r2SCAN gives GaSnO2 [R-3m] (remark: metallic, and in good metals electrons carry most of the heat) a κ<sub>e</sub> (Wiedemann–Franz, 300 K) of 94 W/(m K), a bulk-to-shear modulus ratio of 2.37, a longitudinal wave velocity of 5.76 km/s, a transverse sound velocity of 3.00 km/s, an average speed of sound of 3.35 km/s, a characteristic Debye temperature Θ of 422 K and a minimum phonon thermal conductivity of 1.2 W/(m K).

r2SCAN gives lanthanum polonide [Fm-3m] a theoretical density of 7.867 g/cc.

MACE-MPA-0 (machine-learned potential) gives diindium trisulfide [R-3c] ((11-20) plane strained biaxially by -3%) a lowest zone-centre optic mode frequency (negative when imaginary) of 59.66 cm⁻¹.

r2SCAN gives a neutral mercury vacancy (V<sub>Hg</sub>) in Cu<sub>2</sub>HgSnS<sub>4</sub> [I-42m] (mercury chemical potential at its upper limit) a formation energy before relaxation of 1.31 eV and a change in total magnetization of 0.0 Bohr magnetons.

r2SCAN predicts that BaYPd<sub>8</sub>B<sub>2</sub> [P6/mmm] has a Ba 5p orbital occupancy per atom of 5.9, a centroid of the occupied Ba 5p PDOS (E<sub>F</sub> = 0) of -13.05 eV, an Y 4d orbital occupancy per atom of 1.7, a centroid of the occupied Y 4d PDOS (E<sub>F</sub> = 0) of -3.51 eV, a Pd 4d orbital occupancy per atom of 9.3 and a centroid of the occupied Pd 4d PDOS (E<sub>F</sub> = 0) of -3.25 eV.

AM05 gives Cu<sub>2</sub>CdSnTe<sub>4</sub> [Pmm2] a N(E) within ~0.2 eV of E<sub>F</sub> of 0.109 states/eV per atom.

r2SCAN gives Pt<sub>2</sub>CuAg [R3m] a theoretical energy gap including spin-orbit interaction of 0.00 eV.

r2SCAN gives C<sub>11</sub>H<sub>9</sub>F<sub>3</sub>RuS [P-1] a r2SCAN gap without SOC of 3.95 eV.